First-principles data

When wurtzite mercury sulfide (P6₃mc) is calculated with HSE06, the net magnetization is 0.00 μ_B/atom. When MnHfN₂ (P2/c) is calculated with r2SCAN, the net magnetization is 0.00 μ_B/atom.